Simulation summary

Formula & Symmetry & System & Functional & Lattice thermal conductivity within one 100 nm grain (a) [W/(m K)] & Lattice thermal conductivity within one 100 nm grain (b) [W/(m K)] & Lattice thermal conductivity within one 100 nm grain (c) [W/(m K)] \\
\hline
CaPdPt2O6 & Cmmm, No. 65 & at 600 K & r²SCAN & 9.9 & 7.5 & 16 \\
Sc2TeS2 & Immm, No. 71 & at 300 K & r2SCAN+rVV10 & 4.7 & 5.2 & 2.8 \\
Ge2TeS2 & Cc & at 300 K & r2SCAN+rVV10 & 0.59 & 0.66 & 0.57 \\
zinc(II) sulfide & P3m1, No. 156 & at 300 K & r²SCAN & 10 & 10 & 7.2 \\
BaBiO2I & Cmcm & at 300 K & r²SCAN & 2.1 & 0.62 & 3.7 \\
Ba2SiS4 & P21/m & at 600 K & r2SCAN+rVV10 & 0.55 & 0.68 & 0.66 \\